Simulation summary

AlBi2O6Sc (space group P21/c), electron carriers by r2SCAN + SOC -> absolute Seebeck coefficient S(T = 600 K) at doping level N = 1e+18 cm⁻³ -725 μV K⁻¹, absolute Seebeck coefficient S(T = 600 K) at doping level N = 1e+19 cm⁻³ -527 μV K⁻¹, absolute Seebeck coefficient S(T = 600 K) at doping level N = 1e+20 cm⁻³ -334 μV K⁻¹, absolute Seebeck coefficient S(T = 600 K) at doping level N = 1e+21 cm⁻³ -164 μV K⁻¹
BaLaCuSe2S (space group Cmcm), electrons by HSE06 + SOC -> absolute Seebeck coefficient S(T = 600 K) at doping level N = 1e+18 cm⁻³ -504 μV K⁻¹, absolute Seebeck coefficient S(T = 600 K) at doping level N = 1e+19 cm⁻³ -308 μV K⁻¹, absolute Seebeck coefficient S(T = 600 K) at doping level N = 1e+20 cm⁻³ -131 μV K⁻¹
Mg4V2O9 (space group P-3c1), holes by HSE06 + SOC -> absolute Seebeck coefficient S(T = 600 K) at doping level N = 1e+18 cm⁻³ 766 μV K⁻¹, absolute Seebeck coefficient S(T = 600 K) at doping level N = 1e+19 cm⁻³ 568 μV K⁻¹, absolute Seebeck coefficient S(T = 600 K) at doping level N = 1e+20 cm⁻³ 371 μV K⁻¹, absolute Seebeck coefficient S(T = 600 K) at doping level N = 1e+21 cm⁻³ 182 μV K⁻¹
Zr2NiAs2 (space group P63/mmc), holes by r2SCAN + SOC (remark: The undoped crystal's own electrons and holes change the coefficient by 10 μV/K or more up to 10²¹ per cm³ at 300 K, up to 10²¹ at 600 K and up to 10²¹ at 900 K, and the second set's often at heavier doping and lower temperature too. Those values, of which some even have their sign reversed, hang on the overlap, and on giving electrons and holes the same relaxation time. r2SCAN can close a real gap. HSE06 gives these bands no gap) -> absolute Seebeck coefficient S(T = 600 K) at doping level N = 1e+18 cm⁻³ -31 μV K⁻¹, absolute Seebeck coefficient S(T = 600 K) at doping level N = 1e+19 cm⁻³ -31 μV K⁻¹, absolute Seebeck coefficient S(T = 600 K) at doping level N = 1e+20 cm⁻³ -29 μV K⁻¹
MoO3 (space group Pc), electron carriers by HSE06 + SOC -> absolute Seebeck coefficient S(T = 600 K) at doping level N = 1e+18 cm⁻³ -623 μV K⁻¹, absolute Seebeck coefficient S(T = 600 K) at doping level N = 1e+19 cm⁻³ -425 μV K⁻¹, absolute Seebeck coefficient S(T = 600 K) at doping level N = 1e+20 cm⁻³ -227 μV K⁻¹, absolute Seebeck coefficient S(T = 600 K) at doping level N = 1e+21 cm⁻³ -51 μV K⁻¹
rock-salt NaCl (space group Fm-3m), electrons by r2SCAN + SOC -> absolute Seebeck coefficient S(T = 600 K) at doping level N = 1e+18 cm⁻³ -468 μV K⁻¹, absolute Seebeck coefficient S(T = 600 K) at doping level N = 1e+19 cm⁻³ -273 μV K⁻¹, absolute Seebeck coefficient S(T = 600 K) at doping level N = 1e+20 cm⁻³ -106 μV K⁻¹
Sn2As2Te5 (space group P-3m1), electrons by r2SCAN + SOC (remark: The undoped crystal's own electrons and holes change the coefficient by 10 μV/K or more up to 10¹⁹ per cm³ at 300 K, up to 10²⁰ at 600 K and up to 10²⁰ at 900 K, and the second set's often at heavier doping and lower temperature too. Those values, of which some even have their sign reversed, hang on the gap, and on giving electrons and holes the same relaxation time. r2SCAN usually makes a gap too narrow) -> absolute Seebeck coefficient S(T = 600 K) at doping level N = 1e+18 cm⁻³ 84 μV K⁻¹, absolute Seebeck coefficient S(T = 600 K) at doping level N = 1e+19 cm⁻³ 54 μV K⁻¹, absolute Seebeck coefficient S(T = 600 K) at doping level N = 1e+20 cm⁻³ -132 μV K⁻¹
CuInSSe (space group Cc), electron carriers by r2SCAN + SOC (remark: The undoped crystal's own electrons and holes change the coefficient by 10 μV/K or more up to 10¹⁸ per cm³ at 600 K and up to 10¹⁹ at 900 K, and the second set's often at heavier doping and lower temperature too. Those values hang on the gap, and on giving electrons and holes the same relaxation time. r2SCAN usually makes a gap too narrow. HSE06 gives these bands a gap of 1.00 eV) -> absolute Seebeck coefficient S(T = 600 K) at doping level N = 1e+18 cm⁻³ -165 μV K⁻¹, absolute Seebeck coefficient S(T = 600 K) at doping level N = 1e+19 cm⁻³ -114 μV K⁻¹